DFT results

We ran r2SCAN+SOC on hafnium platinum silicide (HfPtSi) (Pnma) and found that its unit-cell volume (12 atoms) is 191.4 Å³.

When Hf4TiMo intermetallic (Amm2) is calculated with PBEsol, the volume of the unit cell (Z = 2) is 235.8 Å³.

We ran PET-OMat-S (machine-learned potential) on SnSi3O8 (Pmmm) and found that its volume of the unit cell is 110.5 Å³ and its number of formula units Z is 1.

We ran PET-MAD-S 1.6 (machine-learned potential) on calcium magnesium sulfide (CaMgS2) (Imma) and found that its volume of the conventional unit cell (Z = 8) is 653.6 Å³.

We ran PET-OMat-S (machine-learned potential) on EuSrHfSnO6 (F-43m) and found that its unit cell volume (40 atoms) is 560.2 Å³.

We ran HSE06 on strontium lead tin oxide (Sr2PbSnO) (P4/mmm) and found that its unit-cell volume (5 atoms) is 131.7 Å³ and its volume per atom is 26.34 Å³.

When palladium copper phosphide (PdCu5P) (P4/mmm) is calculated with r2SCAN, the unit cell volume is 90.26 Å³ and the number of atoms in the cell is 7.

We ran r2SCAN on strontium scandium zirconium oxide (Sr7Sc6ZrO18) (R-3) and found that its volume of the conventional unit cell (hexagonal axes, Z = 3) is 1396 Å³.

When Au3In4 intermetallic (R-3m) is calculated with MACE-MPA-0 (machine-learned potential), the unit-cell volume (hexagonal axes) is 497.9 Å³ and the number of formula units Z is 3.

When AgFeO4Se (P21/c) is calculated with r2SCAN+U+rVV10, the conventional cell volume is 354.2 Å³ and the number of formula units Z is 4.

When Mn2FeCoAl8 intermetallic (I4/mmm) is calculated with PBEsol, the volume of the unit cell (24 atoms) is 306.2 Å³.

When TaOI2 (C2/m) is calculated with PBE, the conventional cell volume is 503.0 Å³ and the number of atoms in the cell is 16.

When Mn8Sb16O33 (P1) is calculated with r2SCAN+U, the cell volume is 911.4 Å³ and the number of atoms in the cell is 57.

We ran r2SCAN on K3AgF4 (P63/mmc) and found that its unit-cell volume (16 atoms) is 278.7 Å³.

When half-Heusler NiMnSb (F-43m) is calculated with r2SCAN, the conventional cell volume (Z = 4) is 204.4 Å³.

We ran AM05 on TiNiIrSn (I-4m2) and found that its unit-cell volume is 118.4 Å³, its number of formula units Z is 2 and its volume per atom is 14.80 Å³.

When sodium iridium fluoride (NaIrF6) (R-3) is calculated with r2SCAN, the unit cell volume (hexagonal axes) is 348.0 Å³ and the number of formula units Z is 3.

We ran r2SCAN+rVV10 on YSc3S6 (P21/m) and found that its unit-cell volume (20 atoms) is 402.6 Å³.

When lanthanum rhodium arsenide (LaRh4As12) (Im-3) is calculated with r2SCAN, the conventional cell volume (34 atoms) is 637.8 Å³.

We ran r2SCAN+rVV10 on PuKTeS (R3m) and found that its cell volume V (hexagonal axes) is 375.8 Å³ and its number of formula units Z is 3.

When Mn2La3PN4 (P4/mmm) is calculated with r2SCAN, the volume of the conventional unit cell is 157.5 Å³ and the number of atoms in the cell is 10.

When La2AgZn3 intermetallic (P-6m2) is calculated with HISS+SOC (remark: doubtful: it relaxed to a cell whose proportions differ from the given one's by over 8%), the volume of the unit cell is 145.5 Å³ and the number of atoms in the cell is 6.

We ran PBE on chromium molybdenum nitride (CrMo5N6) (P-3m1) and found that its unit cell volume is 116.8 Å³ and its number of atoms in the cell is 12.

When aragonite-type PbCO3 is calculated with HSE06, the cell volume is 274.6 Å³, the number of atoms in the cell is 20 and the volume per atom is 13.73 Å³.